Simulation summary

Sr2ZrSnO6 [I4/m] by PBE → volume of the conventional unit cell 279.6 Å³, number of formula units Z 2
B6N3AsP2 [No. 157] by PBEsol → volume of the conventional unit cell 107.9 Å³, number of formula units Z 1
aluminum tin oxide AlSnO3 [No. 162] by r2SCAN → volume of the conventional unit cell 138.1 Å³, number of atoms in the cell 10
intermetallic InSn [No. 187] by r2SCAN → volume of the conventional unit cell 161.8 Å³, number of atoms in the cell 6, volume per atom 26.97 Å³
Sc4P3S [Cmmm] by r²SCAN+rVV10 → volume of the conventional unit cell 293.9 Å³, number of formula units Z 2, volume per atom 18.37 Å³
inverse Heusler Fe2CoSi by PBEsol → volume of the conventional unit cell (16 atoms) 169.4 Å³
iridium cobalt silicide IrCoSi2 [No. 31] by MACE-MPA-0 (machine-learned potential) (remark: doubtful: it relaxed to a cell whose proportions differ from the given one's by over 8%) → volume of the conventional unit cell (Z = 2) 105.9 Å³, volume per atom 13.24 Å³
CsLiZnF6 [P312] by PBEsol+D3(BJ) → volume of the conventional unit cell (9 atoms) 139.3 Å³
GeZrO4 [Cmmm] by PBE+U → volume of the conventional unit cell 139.8 Å³, number of formula units Z 2
potassium sodium gold antimonide KNa4AuSb2 [No. 166] by PBEsol → volume of the conventional unit cell (hexagonal axes) 689.5 Å³, number of atoms in the cell 24, volume per atom 28.73 Å³
intermetallic Fe4CoGa [No. 123] by r2SCAN → volume of the conventional unit cell (Z = 1) 71.39 Å³, volume per atom 11.90 Å³
rubidium cerium promethium selenide Rb3CePm2Se6 [No. 12] by r²SCAN+rVV10 → volume of the conventional unit cell (Z = 2) 771.4 Å³
CdSnSb2 [R3m] by PBE → volume of the conventional unit cell (hexagonal axes) 435.9 Å³, number of atoms in the cell 12
intermetallic Co4ZnGa11 [No. 10] by r²SCAN+rVV10 → volume of the conventional unit cell 241.0 Å³, number of atoms in the cell 16
yttrium tungsten boride YWB4 [No. 55] by HSEsol → volume of the conventional unit cell (Z = 4) 248.4 Å³
lanthanum niobium oxide LaNbO4 [No. 26] by MACE-MPA-0 (machine-learned potential) → volume of the conventional unit cell 167.8 Å³, number of atoms in the cell 12
B2 MgLi [No. 221] by LAK → volume of the conventional unit cell (Z = 1) 40.59 Å³
intermetallic CuAl3 [No. 123] by PET-OMat-S (machine-learned potential) → volume of the conventional unit cell (Z = 1) 59.49 Å³
CuGaSeTe [No. 9] by MACE-MPA-0 (machine-learned potential) → volume of the conventional unit cell 406.7 Å³, number of atoms in the cell 16, volume per atom 25.42 Å³
orthorhombic tridymite (SiO2) [No. 20] by non-SCC DFTB (tight binding) → volume of the conventional unit cell 333.8 Å³, number of atoms in the cell 24
calcium lanthanum telluride CaLaTe2 [No. 194] by r²SCAN+rVV10 → volume of the conventional unit cell 263.3 Å³, number of formula units Z 2
cesium scandium chloride CsScCl3 [No. 194] by r2SCAN → volume of the conventional unit cell 291.8 Å³, number of formula units Z 2, volume per atom 29.18 Å³
KHSO4 [No. 19] by r2SCAN → volume of the conventional unit cell 381.9 Å³, number of atoms in the cell 28
magnesium cadmium oxide MgCd4O5 [No. 82] by r²SCAN+D4 → volume of the conventional unit cell 302.7 Å³, number of formula units Z 2, volume per atom 15.13 Å³
intermetallic YPd2Cu2Ag [No. 44] by r2SCAN → volume of the conventional unit cell (Z = 2) 193.9 Å³, volume per atom 16.16 Å³
Sb6S4Te5 [No. 8] by rVV10 → volume of the conventional unit cell (30 atoms) 909.8 Å³
Li4In2SbAs [No. 123] by PBEsol → volume of the conventional unit cell (8 atoms) 148.9 Å³
silver gold silicide AgAu5Si [No. 123] by r2SCAN → volume of the conventional unit cell (Z = 1) 123.3 Å³
Ba2Ag2Se3 [C2/m] by HSE06 → volume of the conventional unit cell 804.4 Å³, number of formula units Z 4
Ga4SiGeS2 [I-4] by vdW-DF2 → volume of the conventional unit cell 403.8 Å³, number of formula units Z 2, volume per atom 25.23 Å³
KLaTi2O6 [Fm-3m] by MACE-MPA-0 (machine-learned potential) → volume of the conventional unit cell 483.5 Å³, number of formula units Z 4
Ga4P3Sb [No. 215] by PBEsol+D3 → volume of the conventional unit cell 176.6 Å³, number of formula units Z 1, volume per atom 22.08 Å³